Simulation summary

## KGeIF2 in P21/m, No. 11
HSE06 hybrid DFT results
calculated smallest direct gap: 4.06 eV

## TlInI2 in Amm2
optB86b-vdW results
atomic volume: 37.7 Å³ per atom

## FeSiO4 in I-4, No. 82
r²SCAN+U results
site magnetic moment (max.): 3.17 Bohr magnetons
magnetisation μ0M: 0.00 T
energy by which FM order is favored over the best competing order: -8 meV per magnetic atom

## SnGeO2 in P21, No. 4
HSE06 hybrid DFT results
calculated E_gap: 2.43 eV

## AlB2-type HfB2 in P6/mmm
GGA-PBEsol results
remark: without LO-TO splitting
top zone-centre optical mode: 824 cm⁻¹

## Hf2InC MAX phase
r²SCAN+rVV10, from the Fermi surface results
average plasma frequency: 4.23 eV

## Mg4CdTe5 in R3m, No. 160
HSE06 hybrid DFT results
calculated smallest direct gap: 2.55 eV

## Ti2MoSbTe6 in P-3m1, No. 164
DFT-LDA results
density: 7.23 g cm⁻³
Fermi-level density of states: 0.39 per eV per atom

## SrGa2O4 in P21, No. 4
r²SCAN, averaged at 300 K results
average hole effective mass: 6.25 mₑ

## PoTe2O6 in P21/c, No. 14
r²SCAN+D4 results
density: 7.51 g cm⁻³
energy relative to competing phases: 77 meV atom⁻¹

## Ca2MgWO6 in P21/c
r2SCAN meta-GGA results
formation enthalpy: -3.01 eV per atom

## Ba2TaSbO6 in R3, No. 146
a calculation of effective masses (r²SCAN on HSE06's structure, without spin-orbit coupling) results
average effective mass of holes with the r²SCAN functional: 0.91 mₑ
electron density-of-states effective mass: 1.24 mₑ
electron effective mass in the lightest direction: 0.98 mₑ
maximum directional electron effective mass: 1.55 mₑ
energy of the next band above the CBM at the same k-point, relative to the CBM: 0.33 eV
m*_DOS,h: 0.91 mₑ

## Bi2Sn2Se5 in C2/m, No. 12
r²SCAN+rVV10 results
calculated E_gap: 0.21 eV

## Ir2AlSi2 in P-3m1, No. 164
r²SCAN+rVV10 results
total magnetic moment per atom: 0.00 μB per atom

## hcp Re in P63/mmc, +2.4% biaxial strain in the (0001) plane
GGA-PBE results
lowest zone-center optical phonon frequency (negative if imaginary): 101.8 cm⁻¹

## Li2GaVO4 in I-4m2
r²SCAN+U results
atomic volume: 8.7 Å³ per atom